First-principles data

r²SCAN+U gives CrV2O6 in C2/m a net spin moment of 0.44 μB/atom.
r2SCAN predicts that TcTlCsF6 in P42nm, #102 has a net spin moment of 0.33 μB/atom.